Simulation summary

Calculations on La2SbTe (space group R-3m) with r2SCAN+rVV10 yield a net moment of 0.00 μB per atom.

With r2SCAN+U, we obtain for calcium molybdenum oxide (Ca2MoO4) (space group Pbca) an energy above hull of 22 meV/atom and a density of 4.31 g/cm³.